First-principles data

Task: estimate the r²SCAN+rVV10 result for monoclinic Ba$_2$CdTe$_4$ in Pc.
Answer: magnetic moment 0.00 μB per formula unit

Q: What does r2SCAN give for hexagonal Y$_4$InN$_3$ in P6$_3$/mmc?
A: The total magnetic moment is 0.00 μB/formula unit.

Q: What does LDA give for orthorhombic Ca$_2$Mn$_3$AgGe$_4$ in C222 (remark: another spin order may be lower)?
A: The magnetic moment is 10.74 μB per formula unit.

Q: What does LDA give for trigonal Fe$_7$Ni$_2$ in P$\bar{3}$m1?
A: The magnetic moment per formula unit is 19.12 μB.

Q: What does r²SCAN+rVV10 give for inverse Heusler Fe$_2$NiSi?
A: The total magnetic moment is 5.38 μB/formula unit.

Task: estimate the r2SCAN result for orthorhombic Ni$_5$Ta$_{11}$O$_{32}$ in Cmmm (remark: the magnetic order is undecided).
Answer: net magnetic moment 9.00 μB/formula unit

Task: estimate the r²SCAN+rVV10 result for orthorhombic CsAuTlIn$_3$ in Cmcm.
Answer: magnetic moment 0.00 μB per formula unit

Q: What does r2SCAN give for monoclinic LaEr$_3$S$_6$ in P2$_1$/m (remark: 4f moments left out)?
A: The magnetic moment per formula unit is 0.00 μB.

Q: What does r²SCAN+U+rVV10 give for Cu5CdSi8O20(OH)4 in P-1 (remark: the magnetic order is undecided)?
A: The net magnetic moment is 1.00 μB/formula unit.

Q: What does r2SCAN give for Ba8CuIn2 in C2/m?
A: The net moment m per formula unit is 0.00 μB.

Task: estimate the r2SCAN result for tetragonal BaAg$_2$Sn$_2$ in I4/mmm.
Answer: net magnetic moment 0.00 μB per formula unit

Task: estimate the AM05 result for Cs2RuCl4Br2 in I4/mmm (remark: other calculations of this phase find no net moment).
Answer: total magnetization 2.00 μB per formula unit

Task: estimate the HSE06 result for monoclinic Bi$_2$Si$_2$O$_7$ in C2/m.
Answer: net magnetic moment 0.00 μB/formula unit

Task: estimate the HSE06 result for triclinic ZnPSe$_2$S in P$\bar{1}$.
Answer: magnetic moment per formula unit 0.00 μB

Task: estimate the HSE06 result for orthorhombic Ca$_{23}$BiGe$_4$O$_{32}$ in Amm2 (remark: the magnetic order is undecided).
Answer: magnetic moment 1.00 μB/formula unit

Q: What does r2SCAN give for trigonal Y$_2$CF$_2$ in P$\bar{3}$m1?
A: The net magnetic moment is 0.00 μB per formula unit.